Calculated properties

formula  symmetry  method  result
Ag<sub>3</sub>(CO<sub>3</sub>)<sub>2</sub>  P-1  r²SCAN+rVV10  shortest C–O distance 1.27 Å; shortest Ag–O distance 2.17 Å
Ba<sub>4</sub>AgAuO  Cmcm  DFT-r2SCAN  shortest Ba–O distance 2.58 Å; shortest Ba–Au distance 3.25 Å; shortest Ba–Ag distance 3.49 Å
Ra<sub>2</sub>TaMoO<sub>6</sub>  Fm-3m  r²SCAN+U  shortest Ta–O distance 2.01 Å; shortest Mo–O distance 2.16 Å; shortest Ra–O distance 2.94 Å
KCaYCl<sub>6</sub>  P-31c  r²SCAN+rVV10  shortest Y–Cl distance 2.64 Å; shortest Ca–Cl distance 2.73 Å; shortest K–Cl distance 3.10 Å
ZrMnFeSi2  I-4m2  DFT-r2SCAN  minimum Si–Si interatomic distance 2.31 Å; shortest Fe–Si distance 2.37 Å; shortest Mn–Si distance 2.37 Å; shortest Zr–Si distance 2.86 Å
CaZn<sub>4</sub>Ga<sub>3</sub>  P4/mmm  DFT-r2SCAN  minimum Ga–Ga interatomic distance 2.43 Å; shortest Zn–Ga distance 2.54 Å; shortest Ca–Ga distance 3.23 Å
LaAu<sub>4</sub>Al<sub>8</sub>Si  I4/mmm  DFT-r2SCAN  shortest Au–Si distance 2.48 Å; shortest Au–Al distance 2.58 Å; shortest La–Si distance 3.27 Å
C12H16BN6NaS3  P-1  r²SCAN+rVV10  shortest C–H distance 1.08 Å; shortest B–H distance 1.20 Å; shortest C–N distance 1.36 Å; shortest C–S distance 1.69 Å; shortest Na–H distance 2.76 Å
DyRe2  P63/mmc  DFT-r2SCAN  minimum Re–Re interatomic distance 2.63 Å; shortest Dy–Re distance 3.13 Å
CuPuF6  P-1  r²SCAN+U  shortest Cu–F distance 1.91 Å; shortest Pu–F distance 2.12 Å
PdAu<sub>2</sub>Te<sub>6</sub>  P-31m  r²SCAN+rVV10  shortest Pd–Te distance 2.72 Å; shortest Au–Te distance 2.83 Å
Zr(HPO<sub>3</sub>)<sub>2</sub>  P-3  r²SCAN+rVV10  shortest H–P distance 1.39 Å; shortest P–O distance 1.52 Å; shortest Zr–O distance 2.07 Å